DFT results

Crystal; Space group; System; Functional; N(E) within ~0.2 eV of EF [states/eV per atom]
Cr6 In1 P1; Pm-3; at the lattice parameters of Cr6AlP; AM05; 0.706
Cr2 V3 W3; -; film, in (010) orientation,, ~8 Å thick ({110} of the parent tetragonal lattice); EV93; 0.802
Ag1 Mo4 Pt3; Cmm2; -; HSE06 hybrid DFT; 0.461
LaRu2SiAs; I4mm; at 2 GPa; MS-PBEl; 0.418